{"formula": "LaMgPd2P2", "sg": "P-3m1, trigonal", "xc": "DFT (r2SCAN)", "unscreened plasma frequency [eV]": 3.83, "Fermi velocity v_F (rms) [×10⁵ m/s]": 5.31, "ρ_0 × λ [×10⁻¹⁶ Ω m²]": 19.3, "smallest intraband plasma frequency [eV]": 2.21, "maximum plasma frequency [eV]": 4.42, "ρλ product along the best axis [×10⁻¹⁶ Ω m²]": 15.2}
{"formula": "NbRhIrGa", "sg": "I-4m2, tetragonal", "xc": "DFT (r2SCAN)", "unscreened plasma frequency [eV]": 2.87, "Fermi velocity v_F (rms) [×10⁵ m/s]": 4.11, "ρ_0 × λ [×10⁻¹⁶ Ω m²]": 28.5, "smallest intraband plasma frequency [eV]": 2.04, "maximum plasma frequency [eV]": 4.04, "ρλ product along the best axis [×10⁻¹⁶ Ω m²]": 15.9}
{"formula": "Ti2VCo3", "sg": "P-3m1, trigonal", "xc": "DFT (r2SCAN)", "unscreened plasma frequency [eV]": 3.44, "Fermi velocity v_F (rms) [×10⁵ m/s]": 2.87, "ρ_0 × λ [×10⁻¹⁶ Ω m²]": 13.1, "smallest intraband plasma frequency [eV]": 3.30, "maximum plasma frequency [eV]": 3.51, "ρλ product along the best axis [×10⁻¹⁶ Ω m²]": 12.6}
{"formula": "Hf4N", "sg": "Pm-3m, cubic", "xc": "DFT (r2SCAN)", "unscreened plasma frequency [eV]": 4.14, "Fermi velocity v_F (rms) [×10⁵ m/s]": 3.72, "ρ_0 × λ [×10⁻¹⁶ Ω m²]": 11.7}
{"formula": "NbNiB3", "sg": "Cmcm, orthorhombic", "xc": "DFT (r2SCAN)", "unscreened plasma frequency [eV]": 3.78, "Fermi velocity v_F (rms) [×10⁵ m/s]": 3.12, "ρ_0 × λ [×10⁻¹⁶ Ω m²]": 14.1, "smallest intraband plasma frequency [eV]": 3.35, "maximum plasma frequency [eV]": 4.07, "ρλ product along the best axis [×10⁻¹⁶ Ω m²]": 12.8}
{"formula": "LaAu2GaAl", "sg": "P4/nmm", "xc": "DFT (r2SCAN)", "unscreened plasma frequency [eV]": 4.87, "Fermi velocity v_F (rms) [×10⁵ m/s]": 5.83, "ρ_0 × λ [×10⁻¹⁶ Ω m²]": 12.9, "smallest intraband plasma frequency [eV]": 3.19, "maximum plasma frequency [eV]": 5.53, "ρλ product along the best axis [×10⁻¹⁶ Ω m²]": 10.4}
{"formula": "La4Ni3Sb8", "sg": "I-42m, tetragonal", "xc": "r²SCAN+rVV10", "unscreened plasma frequency [eV]": 2.98, "Fermi velocity v_F (rms) [×10⁵ m/s]": 3.96, "ρ_0 × λ [×10⁻¹⁶ Ω m²]": 25.7, "smallest intraband plasma frequency [eV]": 1.19, "maximum plasma frequency [eV]": 3.55, "ρλ product along the best axis [×10⁻¹⁶ Ω m²]": 18.5}
{"formula": "MnPd8Ga2", "sg": "C2/m, monoclinic", "xc": "DFT (r2SCAN)", "unscreened plasma frequency [eV]": 3.95, "Fermi velocity v_F (rms) [×10⁵ m/s]": 4.67, "ρ_0 × λ [×10⁻¹⁶ Ω m²]": 16.6, "smallest intraband plasma frequency [eV]": 3.70, "maximum plasma frequency [eV]": 4.34, "ρλ product along the best axis [×10⁻¹⁶ Ω m²]": 15.0}
{"formula": "FePdPt2", "sg": "P4/mmm", "xc": "DFT (r2SCAN)", "unscreened plasma frequency [eV]": 6.99, "Fermi velocity v_F (rms) [×10⁵ m/s]": 6.51, "ρ_0 × λ [×10⁻¹⁶ Ω m²]": 7.24, "smallest intraband plasma frequency [eV]": 4.72, "maximum plasma frequency [eV]": 7.89, "ρλ product along the best axis [×10⁻¹⁶ Ω m²]": 5.50}
{"formula": "AgCuSnF6", "sg": "P-31c, trigonal", "xc": "DFT (r2SCAN)", "unscreened plasma frequency [eV]": 1.01, "Fermi velocity v_F (rms) [×10⁵ m/s]": 1.35, "ρ_0 × λ [×10⁻¹⁶ Ω m²]": 162, "smallest intraband plasma frequency [eV]": 0.99, "maximum plasma frequency [eV]": 1.03, "ρλ product along the best axis [×10⁻¹⁶ Ω m²]": 155}
{"formula": "Sc4TeSe", "sg": "P2_1/m, monoclinic", "xc": "DFT (r2SCAN)", "unscreened plasma frequency [eV]": 2.22, "Fermi velocity v_F (rms) [×10⁵ m/s]": 2.55, "ρ_0 × λ [×10⁻¹⁶ Ω m²]": 28.3, "smallest intraband plasma frequency [eV]": 1.89, "maximum plasma frequency [eV]": 2.64, "ρλ product along the best axis [×10⁻¹⁶ Ω m²]": 19.5}
{"formula": "Zr4In2N", "sg": "I4_1/amd, tetragonal", "xc": "DFT (r2SCAN)", "unscreened plasma frequency [eV]": 1.90, "Fermi velocity v_F (rms) [×10⁵ m/s]": 2.57, "ρ_0 × λ [×10⁻¹⁶ Ω m²]": 37.7, "smallest intraband plasma frequency [eV]": 1.81, "maximum plasma frequency [eV]": 2.08, "ρλ product along the best axis [×10⁻¹⁶ Ω m²]": 31.8}
{"formula": "TaSe4", "sg": "P4/mcc", "xc": "DFT (r2SCAN)", "unscreened plasma frequency [eV]": 2.88, "Fermi velocity v_F (rms) [×10⁵ m/s]": 5.54, "ρ_0 × λ [×10⁻¹⁶ Ω m²]": 33.5, "smallest intraband plasma frequency [eV]": 2.27, "maximum plasma frequency [eV]": 3.82, "ρλ product along the best axis [×10⁻¹⁶ Ω m²]": 17.9}
{"formula": "Fe2Si", "sg": "Cmcm", "xc": "DFT (r2SCAN)", "unscreened plasma frequency [eV]": 5.45, "Fermi velocity v_F (rms) [×10⁵ m/s]": 4.40, "ρ_0 × λ [×10⁻¹⁶ Ω m²]": 8.66, "smallest intraband plasma frequency [eV]": 5.27, "maximum plasma frequency [eV]": 5.56, "ρλ product along the best axis [×10⁻¹⁶ Ω m²]": 8.36}
{"formula": "PuBr2", "sg": "P-3m1, trigonal", "xc": "r²SCAN+rVV10", "unscreened plasma frequency [eV]": 0.59, "Fermi velocity v_F (rms) [×10⁵ m/s]": 1.09, "ρ_0 × λ [×10⁻¹⁶ Ω m²]": 253, "smallest intraband plasma frequency [eV]": 0.40, "maximum plasma frequency [eV]": 0.66, "ρλ product along the best axis [×10⁻¹⁶ Ω m²]": 193}
{"formula": "Au3BiSb", "sg": "P-1", "xc": "DFT (r2SCAN)", "unscreened plasma frequency [eV]": 5.06, "Fermi velocity v_F (rms) [×10⁵ m/s]": 7.49, "ρ_0 × λ [×10⁻¹⁶ Ω m²]": 15.4, "smallest intraband plasma frequency [eV]": 4.77, "maximum plasma frequency [eV]": 5.51, "ρλ product along the best axis [×10⁻¹⁶ Ω m²]": 13.7}
{"formula": "ScMgAu2Al2", "sg": "P-3m1, trigonal", "xc": "DFT (r2SCAN)", "unscreened plasma frequency [eV]": 5.49, "Fermi velocity v_F (rms) [×10⁵ m/s]": 7.43, "ρ_0 × λ [×10⁻¹⁶ Ω m²]": 13.1, "smallest intraband plasma frequency [eV]": 4.89, "maximum plasma frequency [eV]": 6.52, "ρλ product along the best axis [×10⁻¹⁶ Ω m²]": 9.93}
{"formula": "PrPt4In", "sg": "F-43m, cubic", "xc": "DFT (r2SCAN)", "unscreened plasma frequency [eV]": 3.44, "Fermi velocity v_F (rms) [×10⁵ m/s]": 3.99, "ρ_0 × λ [×10⁻¹⁶ Ω m²]": 17.5}
{"formula": "Ca3Cu2Ga4", "sg": "C2/m, monoclinic", "xc": "DFT (r2SCAN)", "unscreened plasma frequency [eV]": 3.57, "Fermi velocity v_F (rms) [×10⁵ m/s]": 4.54, "ρ_0 × λ [×10⁻¹⁶ Ω m²]": 18.9, "smallest intraband plasma frequency [eV]": 2.95, "maximum plasma frequency [eV]": 4.28, "ρλ product along the best axis [×10⁻¹⁶ Ω m²]": 13.9}
{"formula": "Sc4SnS2", "sg": "Cmcm, orthorhombic", "xc": "DFT (r2SCAN)", "unscreened plasma frequency [eV]": 2.74, "Fermi velocity v_F (rms) [×10⁵ m/s]": 3.12, "ρ_0 × λ [×10⁻¹⁶ Ω m²]": 21.3, "smallest intraband plasma frequency [eV]": 2.16, "maximum plasma frequency [eV]": 3.36, "ρλ product along the best axis [×10⁻¹⁶ Ω m²]": 14.2}
{"formula": "Sc3Mg2Ru", "sg": "P4/mmm, tetragonal", "xc": "DFT (r2SCAN)", "unscreened plasma frequency [eV]": 3.24, "Fermi velocity v_F (rms) [×10⁵ m/s]": 4.61, "ρ_0 × λ [×10⁻¹⁶ Ω m²]": 22.6, "smallest intraband plasma frequency [eV]": 2.88, "maximum plasma frequency [eV]": 3.41, "ρλ product along the best axis [×10⁻¹⁶ Ω m²]": 20.8}
{"formula": "MgZn6Ga8", "sg": "R-3, rhombohedral", "xc": "DFT (r2SCAN)", "unscreened plasma frequency [eV]": 6.47, "Fermi velocity v_F (rms) [×10⁵ m/s]": 9.45, "ρ_0 × λ [×10⁻¹⁶ Ω m²]": 11.8, "smallest intraband plasma frequency [eV]": 6.14, "maximum plasma frequency [eV]": 7.08, "ρλ product along the best axis [×10⁻¹⁶ Ω m²]": 10.1}
{"formula": "Ti8MnSi2", "sg": "Immm", "xc": "DFT (r2SCAN)", "unscreened plasma frequency [eV]": 1.83, "Fermi velocity v_F (rms) [×10⁵ m/s]": 1.72, "ρ_0 × λ [×10⁻¹⁶ Ω m²]": 28.4, "smallest intraband plasma frequency [eV]": 1.31, "maximum plasma frequency [eV]": 2.29, "ρλ product along the best axis [×10⁻¹⁶ Ω m²]": 19.6}
{"formula": "KAu4In6", "sg": "P-6m2, hexagonal", "xc": "DFT (r2SCAN)", "unscreened plasma frequency [eV]": 5.08, "Fermi velocity v_F (rms) [×10⁵ m/s]": 9.09, "ρ_0 × λ [×10⁻¹⁶ Ω m²]": 18.0, "smallest intraband plasma frequency [eV]": 4.52, "maximum plasma frequency [eV]": 6.05, "ρλ product along the best axis [×10⁻¹⁶ Ω m²]": 13.3}
{"formula": "WRh3Zn2", "sg": "P4/mmm, tetragonal", "xc": "DFT (r2SCAN)", "unscreened plasma frequency [eV]": 6.00, "Fermi velocity v_F (rms) [×10⁵ m/s]": 5.83, "ρ_0 × λ [×10⁻¹⁶ Ω m²]": 8.67, "smallest intraband plasma frequency [eV]": 4.61, "maximum plasma frequency [eV]": 6.58, "ρλ product along the best axis [×10⁻¹⁶ Ω m²]": 7.11}
{"formula": "SrYIr4", "sg": "F-43m, cubic", "xc": "DFT (r2SCAN)", "unscreened plasma frequency [eV]": 3.40, "Fermi velocity v_F (rms) [×10⁵ m/s]": 2.86, "ρ_0 × λ [×10⁻¹⁶ Ω m²]": 13.7}
{"formula": "TaNbMo4", "sg": "Cmmm, orthorhombic", "xc": "DFT (r2SCAN)", "unscreened plasma frequency [eV]": 6.79, "Fermi velocity v_F (rms) [×10⁵ m/s]": 8.46, "ρ_0 × λ [×10⁻¹⁶ Ω m²]": 9.43, "smallest intraband plasma frequency [eV]": 6.33, "maximum plasma frequency [eV]": 7.06, "ρλ product along the best axis [×10⁻¹⁶ Ω m²]": 8.64}
{"formula": "Ca2LaPt9", "sg": "R-3m", "xc": "DFT (r2SCAN)", "unscreened plasma frequency [eV]": 3.48, "Fermi velocity v_F (rms) [×10⁵ m/s]": 3.89, "ρ_0 × λ [×10⁻¹⁶ Ω m²]": 16.9, "smallest intraband plasma frequency [eV]": 2.71, "maximum plasma frequency [eV]": 3.81, "ρλ product along the best axis [×10⁻¹⁶ Ω m²]": 14.2}
{"formula": "Ni4Rh2Pt3", "sg": "C2/m, monoclinic", "xc": "DFT (r2SCAN)", "unscreened plasma frequency [eV]": 5.31, "Fermi velocity v_F (rms) [×10⁵ m/s]": 3.85, "ρ_0 × λ [×10⁻¹⁶ Ω m²]": 8.05, "smallest intraband plasma frequency [eV]": 4.59, "maximum plasma frequency [eV]": 5.69, "ρλ product along the best axis [×10⁻¹⁶ Ω m²]": 7.22}
{"formula": "Ca3Ag5F12", "sg": "P-62m, hexagonal", "xc": "DFT (r2SCAN)", "unscreened plasma frequency [eV]": 0.30, "Fermi velocity v_F (rms) [×10⁵ m/s]": 0.60, "ρ_0 × λ [×10⁻¹⁶ Ω m²]": 348, "smallest intraband plasma frequency [eV]": 0.23, "maximum plasma frequency [eV]": 0.41, "ρλ product along the best axis [×10⁻¹⁶ Ω m²]": 189}
{"formula": "Ag2ZnAl", "sg": "Imm2, orthorhombic", "xc": "DFT (r2SCAN)", "unscreened plasma frequency [eV]": 7.50, "Fermi velocity v_F (rms) [×10⁵ m/s]": 13.7, "ρ_0 × λ [×10⁻¹⁶ Ω m²]": 12.4, "smallest intraband plasma frequency [eV]": 7.15, "maximum plasma frequency [eV]": 8.08, "ρλ product along the best axis [×10⁻¹⁶ Ω m²]": 10.9}
{"formula": "Y2S", "sg": "P-3m1", "xc": "r²SCAN+rVV10", "unscreened plasma frequency [eV]": 1.73, "Fermi velocity v_F (rms) [×10⁵ m/s]": 2.41, "ρ_0 × λ [×10⁻¹⁶ Ω m²]": 45.1, "smallest intraband plasma frequency [eV]": 1.43, "maximum plasma frequency [eV]": 1.86, "ρλ product along the best axis [×10⁻¹⁶ Ω m²]": 37.2}